Simulation summary

PBE run on NbTaC2 (space group No. 59) finished: unit cell volume = 90.02 Å³, number of formula units Z = 2, volume per atom = 11.25 Å³
HSE06 run on CuMg2InS4 (space group Pmn21) finished: unit cell volume = 354.7 Å³, number of atoms in the cell = 16
PBEsol run on AgMo4 (space group No. 87) finished: unit cell volume = 156.4 Å³, number of formula units Z = 2, volume per atom = 15.64 Å³
WC run on wurtzite GaP (space group No. 186) finished: unit cell volume = 82.36 Å³, number of formula units Z = 2
r²SCAN run on Ra2SH2 (space group No. 139) finished: unit cell volume = 252.1 Å³, number of formula units Z = 2, volume per atom = 25.21 Å³
PBEsol run on TaNbW2S5O3 (space group Cm) finished: unit cell volume = 379.7 Å³, number of atoms in the cell = 24
r²SCAN run on WP (space group P-6m2) finished: unit cell volume (2 atoms) = 28.88 Å³, volume per atom = 14.44 Å³
r²SCAN run on SnAl2BeN4 (space group No. 31) finished: unit cell volume = 171.0 Å³, number of atoms in the cell = 16, volume per atom = 10.69 Å³
r²SCAN+U+rVV10 run on Cr3SeI4Cl3 (space group P3m1) finished: unit cell volume (Z = 1) = 313.5 Å³
GFN1-xTB (tight binding) run on CGe2Si7 (space group R3m) finished: unit cell volume (hexagonal axes) = 605.2 Å³, number of formula units Z = 3
PBE run on BiNi2Lu5 (space group No. 140) finished: unit cell volume (32 atoms) = 752.0 Å³
r²SCAN run on PbSiO4 (space group No. 152) finished: unit cell volume = 259.7 Å³, number of atoms in the cell = 18
PBE run on Rb2PdI6 (space group Fm-3m) finished: unit cell volume = 1512 Å³, number of formula units Z = 4
r²SCAN+rVV10 run on YScO3 (space group Pnma) finished: unit cell volume = 243.0 Å³, number of formula units Z = 4
r²SCAN run on Ga3Pd4MgY2 (space group No. 115) finished: unit cell volume = 185.8 Å³, number of atoms in the cell = 10, volume per atom = 18.58 Å³
HSE06 run on Hg4AuZr (space group No. 191) finished: unit cell volume (Z = 1) = 126.1 Å³, volume per atom = 21.02 Å³
LDA run on KCsNO8Cl (space group No. 119) finished: unit cell volume = 356.8 Å³, number of atoms in the cell = 24, volume per atom = 14.87 Å³
r²SCAN run on RbZnP (space group P63/mmc) finished: unit cell volume = 156.7 Å³, number of atoms in the cell = 6
PBE run on Ta2Mo2CN3 (space group No. 156) finished: unit cell volume = 85.49 Å³, number of formula units Z = 1
r²SCAN+rVV10 run on CuSn2Bi3 (space group Imm2) finished: unit cell volume (Z = 2) = 410.9 Å³
PBEsol run on PtPd2 (space group No. 71) finished: unit cell volume = 88.08 Å³, number of formula units Z = 2, volume per atom = 14.68 Å³
r²SCAN run on ZnCa3S4 (space group No. 215) finished: unit cell volume (Z = 1) = 222.2 Å³
r²SCAN run on Co5Sc12Sb (space group No. 71) finished: unit cell volume = 700.9 Å³, number of formula units Z = 2
PBE run on Sn3HfO8 (space group No. 25) finished: unit cell volume (12 atoms) = 141.4 Å³
OFR2 run on ScZrRu2 (space group P4/mmm) finished: unit cell volume (Z = 1) = 66.36 Å³
r²SCAN run on YFe2Al (space group R-3m) finished: unit cell volume (hexagonal axes, Z = 9) = 594.0 Å³
PBEsol run on Nb2CP MAX phase finished: unit cell volume = 106.6 Å³, number of formula units Z = 2
r²SCAN run on ScGe4Te2 (space group No. 166) finished: unit cell volume (hexagonal axes) = 565.1 Å³, number of formula units Z = 3
PET-OMAD-S (machine-learned potential) run on Pd4Se (space group No. 114) finished: unit cell volume (10 atoms) = 153.6 Å³
optB88-vdW run on ordered ZnSe0.5S0.5 (space group No. 31) finished: unit cell volume (8 atoms) = 178.3 Å³, volume per atom = 22.29 Å³
r²SCAN run on Zn2SiO4 (space group Pbca) finished: unit cell volume = 644.6 Å³, number of atoms in the cell = 56
HISS run on Zr3Ge3Ta2C2 (space group No. 69) finished: unit cell volume = 656.4 Å³, number of formula units Z = 4